DFT results

Q: What does r2SCAN+rVV10 with HSE06 band edges give for cubic ZnSe(100)/cubic CuBr(100), fit 2 (remark: not checked against measurements)?
A: The valence-band offset (film minus the substrate) is -0.74 eV and the conduction-band offset (film minus the substrate) is -0.58 eV.

Task: estimate the r2SCAN+rVV10 with HSE06 band edges result for orthorhombic PtGeSe(010)/tetragonal BaZrN2(001).
Answer: valence-band offset (film minus the substrate) -0.52 eV and conduction-band offset (film minus the substrate) -1.61 eV

Q: What does r2SCAN+rVV10 with HSE06 band edges give for tetragonal CuInS2(110)/cubic AlP(110)?
A: The valence-band offset (film minus the substrate) is 0.37 eV.

Q: What does r2SCAN+rVV10 with HSE06 band edges give for hexagonal ZnO(0001)A/trigonal ZrS2(0001)?
A: The valence-band offset (film minus the substrate) is -2.12 eV and the conduction-band offset (film minus the substrate) is -1.27 eV.

Q: What does r2SCAN+rVV10 with HSE06 band edges give for monoclinic Pb2O3(100)/B3 BeTe(110)?
A: The valence-band offset (film minus the substrate) is -1.76 eV and the conduction-band offset (film minus the substrate) is -2.15 eV.

Q: What does HSE06 give for tetragonal AgInSe2(103)/tetragonal AgAlSe2(103) (remark: not checked against measurements)?
A: The valence-band offset (film minus the substrate) is 0.30 eV and the conduction-band offset (film minus the substrate) is -1.13 eV.

Task: estimate the r2SCAN+rVV10 with HSE06 band edges result for tetragonal PbTiO3(100)/cuprite Cu2O(110).
Answer: valence-band offset (film minus the substrate) -1.27 eV and conduction-band offset (film minus the substrate) -0.37 eV

Task: estimate the r2SCAN+rVV10 with HSE06 band edges result for orthorhombic LaBO3(101)/orthorhombic SrCO3(101).
Answer: valence-band offset (film minus the substrate) 0.15 eV and conduction-band offset (film minus the substrate) 0.49 eV